DFT results

compound, space group, case, theory, result
Hg2GeSe, No. 31, -, HSE06, calculated band gap with spin-orbit coupling 0.00 eV
ScZr3C3Br2, P2/c, -, r2SCAN, bulk modulus 56 GPa
RuIn3, P42/mnm, -, vdW-DF3-opt2, formation energy -0.12 eV per atom
AuSn4 (010)/PbTe (100), -, -, r²SCAN+rVV10, shortest distance across 2.92 Å
AgLaCaF6, No. 143, -, r2SCAN, mean on site force constant (Ag) 60 N/m; mean on site force constant (Ca) 111 N/m; mean on site force constant (La) 243 N/m; mean on site force constant (F) 81 N/m
Ca4AsS2Cl, No. 139, -, HSE06, bulk modulus 50 GPa
TiCl3, No. 15, at 600 K, r²SCAN+U+rVV10, cubic forces at classical thermal displacements percent of harmonic 28; four phonon percent of heat carrying phonons scattering 23; tunnelling percent of conductivity 18
cubic TaThN3, -, -, r²SCAN shifted to the HSE06 gap, refractive index at long wavelengths 3.67; electronic permittivity 13.5; refractive index at 589 nm 3.21; onset of direct absorption at 1 per μm 0.91 eV; calculated onset above band gap 0.01 eV; onset of direct absorption at 10 per μm 1.35 eV
Al5AuCo4, No. 123, -, r2SCAN, plasma frequency 3.73 eV; rms Fermi velocity 5.25 ×10⁵ m/s; resistivity times mean free path 19.8 ×10⁻¹⁶ Ω m²; lowest plasma frequency 3.32 eV; highest plasma frequency 3.91 eV; resistivity times mean free path along best axis 17.8 ×10⁻¹⁶ Ω m²
PbGa2Te, No. 122, -, r²SCAN+rVV10, bulk modulus 40 GPa
C10H7F2MnO2, No. 2, -, r²SCAN+rVV10 shifted to the HSE06 gap, onset of direct absorption at 1 per μm 4.81 eV; calculated onset above band gap 0.14 eV; onset of direct absorption at 10 per μm 5.62 eV; direct absorption at 589 nm 0.00 per μm; efficiency of an ideal solar cell 0.5 μm thick by direct absorption 0.0 %
Ti4CrTe8, No. 12, -, r²SCAN+rVV10, states at the Fermi level 0.45 per eV per atom